DFT results

Formula & Symmetry & Theory & Result \\
\hline
Co$_3$MnPd & Imm2 & MACE-MPA-0 (machine-learned potential) & cell volume V 123.2 Å³; number of formula units Z 2 \\
La3SnO & Pm-3m & AM05 & cell volume V 126.7 Å³; number of formula units Z 1 \\
CsRu2Si2 & I4/mmm & DFT-r2SCAN & cell volume V 250.5 Å³; number of atoms in the cell 10 \\
Sr7BeTa32O88 & P1 & DFT-r2SCAN & cell volume V 1673 Å³; number of formula units Z 1 \\
ordered In$_{0.25}$Ga$_{0.25}$Al$_{0.5}$P & Amm2 & DFT (LDA) & cell volume V (16 atoms) 335.5 Å³ \\
Ca$_6$SiSr & P4/mmm & DFT-PBEsol & cell volume V 277.3 Å³; number of atoms in the cell 8; volume per atom 34.66 Å³ \\
BrCdI & P3m1 & DFT-PBE & cell volume V 114.6 Å³; number of formula units Z 1 \\
Co$_4$NbSi$_4$Zr & C2/m & MACE-MPA-0 (machine-learned potential) & cell volume V 259.6 Å³; number of atoms in the cell 20; volume per atom 12.98 Å³ \\
C$_2$MnMo$_2$W & Pc & DFT-r2SCAN & cell volume V (12 atoms) 144.7 Å³ \\
Cu$_2$MnSiTe$_4$ & I$\bar{4}$2m & DFT-r2SCAN & cell volume V (16 atoms) 436.0 Å³ \\
Pt$_3$Sn & P6$_3$/mmc & DFT-r2SCAN & cell volume V 130.8 Å³; number of formula units Z 2 \\
Cd$_6$HgS$_6$Se & R3m & DFT-r2SCAN & cell volume V (hexagonal axes, Z = 3) 1090 Å³; volume per atom 25.95 Å³ \\
WZ gallium arsenide & - & MACE-MPA-0+D3(BJ) (machine-learned potential) & cell volume V 91.77 Å³; number of atoms in the cell 4 \\
Ir$_4$VW$_3$ & Imm2 & DFT-PBEsol & cell volume V (16 atoms) 233.7 Å³; volume per atom 14.60 Å³ \\
Mn2CoSi & P4/nmm & DFT-r2SCAN & cell volume V (Z = 2) 96.08 Å³ \\
MgLaPd2Si & I-4m2 & MACE-MPA-0 (machine-learned potential) & cell volume V 201.2 Å³; number of formula units Z 2 \\